Computed values

cubic BaCuZn3 in Pm-3m, No. 221 / PBEsol / unit cell volume (5 atoms): 106.3 Å³
tetragonal ZrCdGa2 in P4/mmm, No. 123 / LDA / unit-cell volume: 68.77 Å³ / number of formula units Z: 1
2H-gallium monophosphide / GFN1-xTB (tight binding) / cell volume V (4 atoms): 90.16 Å³
tetragonal Rh2MoO6 in P42/mnm, No. 136 / PET-OMat-S (machine-learned potential) / unit cell volume (Z = 2): 197.6 Å³
VSe in P-6m2 / BEEF-vdW / volume of the unit cell: 31.52 Å³ / number of atoms in the cell: 2
tetragonal RuCo2GeSi2 in P4mm, No. 99 / PBEsol / volume of the unit cell (6 atoms): 69.43 Å³
L12 AgAu3 in Pm-3m, No. 221 / r2SCAN / unit cell volume (4 atoms): 69.66 Å³ / volume per atom: 17.41 Å³
cubic Sc6Fe17Ga6As in Fm-3m, No. 225 / r2SCAN / volume of the unit cell (Z = 4): 1763 Å³
orthorhombic Mn2PtB2 in Cmmm, No. 65 / r2SCAN / unit cell volume: 105.0 Å³ / number of formula units Z: 2
tetragonal NbPt6Ga in P4/mmm, No. 123 / PBEsol / conventional cell volume (Z = 1): 120.7 Å³
InGaSSe in P3m1 / PBE+D3(BJ)-ATM / conventional cell volume: 203.0 Å³ / number of formula units Z: 2
tetragonal Li2CdSnTe4 in I-4, No. 82 / PBEsol+D3 / volume of the conventional unit cell: 497.6 Å³ / number of formula units Z: 2
orthorhombic TiWRe in Cmcm, No. 63 / r2SCAN+rVV10 / volume of the unit cell (12 atoms): 182.9 Å³
tetragonal Fe4CoPd3Al8 in I4/mmm, No. 139 / r2SCAN+rVV10 / volume of the unit cell (Z = 2): 411.5 Å³
La2IrAg in P21/m / PET-OMat-S (machine-learned potential) / unit cell volume (Z = 2): 217.7 Å³ / volume per atom: 27.21 Å³
orthorhombic Cd2ZnS2Se in Imm2, No. 44 / LDA / volume of the conventional unit cell: 280.9 Å³ / number of formula units Z: 2
tetragonal TiSiC2 in P-4m2, No. 115 / PBE / volume of the unit cell: 47.52 Å³ / number of atoms in the cell: 4 / volume per atom: 11.88 Å³
CsRbAl6Ge2Sb4 in Pmn21 / HSE06 / unit cell volume: 772.8 Å³ / number of formula units Z: 2
orthorhombic In3GaP3Sb in Pmm2, No. 25 / r2SCAN / volume of the conventional unit cell: 210.3 Å³ / number of formula units Z: 1 / volume per atom: 26.29 Å³
cubic barium fluorotitanate in Fm-3m, No. 225 / HSE06 / conventional cell volume (Z = 4): 712.0 Å³
tetragonal ZrTa4C5 in I4/m, No. 87 / PBE / volume of the conventional unit cell (Z = 2): 230.2 Å³
Li2NiMnTi2O8 in C2/m / r2SCAN+U / unit-cell volume: 286.7 Å³ / number of formula units Z: 2
tetragonal Hf5Mn4Ga in P4/mmm, No. 123 / PBEsol / unit-cell volume (Z = 1): 157.6 Å³ / volume per atom: 15.76 Å³
tetragonal Ir4Rh4Zn4Al3In in P-42m, No. 111 / r2SCAN / unit cell volume (16 atoms): 220.4 Å³
CsCl-type YCu / PBEsol / cell volume V: 40.13 Å³ / number of atoms in the cell: 2
FeAu5 in C2/m / EAM (force field) / volume of the unit cell (12 atoms): 191.8 Å³ / volume per atom: 15.98 Å³
tetragonal Sc3Zn2In in P4/mmm, No. 123 / r2SCAN+SOC / unit cell volume (Z = 1): 118.3 Å³
GaB5P6 in P3m1 / PBEsol / unit cell volume (12 atoms): 152.4 Å³ / volume per atom: 12.70 Å³
tetragonal Cr8Rh in I4/mmm, No. 139 / PET-OMat-S (machine-learned potential) / unit cell volume: 215.1 Å³ / number of formula units Z: 2
tetragonal Zr4TiCN4 in I4/m, No. 87 / r2SCAN / conventional cell volume (Z = 2): 235.6 Å³ / volume per atom: 11.78 Å³
AlGa3Se4Te2 in Cm / HSE06 / cell volume: 562.4 Å³ / number of formula units Z: 2
tetragonal Zr2N2O in I4/mmm, No. 139 / r2SCAN / unit cell volume: 178.3 Å³ / number of atoms in the cell: 10